Calculated properties

With r2SCAN+rVV10, we obtain for orthorhombic Pb2Cu2Te3 (Pnma, #62) a net magnetic moment of 0.00 μB/formula unit. Calculations on rhombohedral Y3RuSb4 (R-3m, #166) with r2SCAN+rVV10 yield a net magnetic moment of 0.00 μB/formula unit. Calculations on orthorhombic TaPo2Te3 (Cmcm, #63) with rev-vdW-DF2 yield a net magnetic moment of 0.00 μB/formula unit. With r2SCAN+rVV10, we obtain for zinc blende cadmium sulfide (F-43m, #216) a net magnetic moment of 0.00 μB/formula unit.